Q: What does PBEsol on HSE06 bands+SOC give for hole-type charge carriers in ordered Ga<sub>0.875</sub>Al<sub>0.125</sub>As [F-43m]?
A: The total DOS mass m<sub>d</sub>* at room temperature is 0.64 m_0, the effective density of states (300 K) is 1.3 ×10¹⁹ per cm³, the modeled Seebeck coefficient at a carrier concentration of 1 × 10¹⁸ cm⁻³ and 300 K is 390 μV K⁻¹, the modeled maximum power factor at room temperature is 23 μW/(cm K²), the electronic dielectric constant is 10.9 and the total dielectric constant (electronic + ionic) is 12.9.

Task: estimate the PBEsol on HSE06 bands+SOC result for mobile electrons in zinc-blende BAs (remark: The power factor isn't converged with the carriers' mesh of wavevectors).
Answer: total DOS mass m<sub>d</sub>* at room temperature 1.2 m_0, effective density of states (300 K) 3.2 ×10¹⁹ per cm³, modeled Seebeck coefficient at a carrier concentration of 1 × 10¹⁸ cm⁻³ and 300 K -440 μV K⁻¹, modeled maximum power factor at room temperature 200 μW/(cm K²), electronic dielectric constant 8.80 and total dielectric constant (electronic + ionic) 8.9

Task: estimate the PBEsol on HSE06 bands result for mobile electrons in ordered GaAs<sub>0.75</sub>P<sub>0.25</sub> [P-43m].
Answer: total DOS mass m<sub>d</sub>* at room temperature 0.086 m_0, effective density of states (300 K) 0.063 ×10¹⁹ per cm³, modeled Seebeck coefficient at a carrier concentration of 1 × 10¹⁸ cm⁻³ and 300 K -150 μV K⁻¹, modeled maximum power factor at room temperature 21 μW/(cm K²), electronic dielectric constant 10.6 and total dielectric constant (electronic + ionic) 12.6